The point defect S(N) in Sr2PO3N (Pnma) (growth conditions giving the lowest defect formation energy) was studied in r2SCAN with HSE06 band edges, where its E_form at the VBM (q = -1) equals 7.28 eV. Te substituting for Si at the Ti5Si3(0001)/Si(111) interface (1.95 x 10^14 cm^-2) was studied in DFT (r2SCAN) (remark: another sort of site lies lower; the contact is strongly strained; a lone dopant may differ; an idealized interface; this method failed its lab check), where its energy change on moving the impurity from the main interface site to a substitutional site in the silicon interior equals 2.16 eV, its E(Si site, 6th atomic layer of Si) − E(main interface site) equals 1.95 eV, its ΔE (substituting for Si in Si atomic layer 3, relative to the main interface site) equals 0.89 eV, its energy difference ΔE (substitutional site in the 2nd Si atomic plane minus main interfacial site) equals 0.20 eV, its site energy w.r.t. the main interface site (substitutional, 1st Si atomic layer) equals 0.00 eV and its relative energy of an interstitial in the bulk of Ti5Si3 (main interface site as zero) equals 0.21 eV. Within DFT (r2SCAN), NiPdPt2 (P4/mmm) is found to have a DOS at E_F of 0.70 per eV per atom. Within DFT (r2SCAN), FeTa2O6 (P42/mnm) (remark: without scattering by spins) is found to have a κ_L along a at 300 K (BTE, r2SCAN) of 5.97 W/(m K), a lattice contribution to the thermal conductivity along b at 300 K (Boltzmann transport, r2SCAN meta-GGA) of 5.97 W/(m K), a phonon thermal conductivity along the c axis at 300 K from r2SCAN Boltzmann transport calculations of 5.25 W/(m K), an average lattice thermal conductivity κ_L at 300 K without isotope scattering (Boltzmann transport equation, r2SCAN) of 5.74 W/(m K) and a largest principal value of the r2SCAN BTE lattice thermal conductivity tensor at 300 K of 5.97 W/(m K). Within r2SCAN+U, Ni2MnGeO6 (R3) is found to have a linear pressure coefficient of E_g of 15.7 meV/GPa, a calculated ∂E_g/∂(ln V) of -3.43 eV, a calculated logarithmic volume derivative of the minimum direct bandgap of -4.19 eV, a logarithmic derivative of the magnetic moment with respect to volume of 0.51 and a bulk modulus (K) of 218 GPa. The point defect In(Cd) in MgCd3Se4 (P-43m) was studied in hybrid DFT (HSE06), where its donor level (0/1+) above E_v equals 2.01 eV and its donor level (0/1+) below E_c equals 0.03 eV. Within DFT (r2SCAN), V15Pt (Pm-3m) is found to have a DOS at E_F of 1.28 per eV per atom. Within DFT (r2SCAN), YRhCuSi2 (I-4m2) is found to have a Si 3p orbital occupancy per atom of 3.0 and a centre of gravity of the occupied Si 3p states with respect to the Fermi energy of -3.71 eV.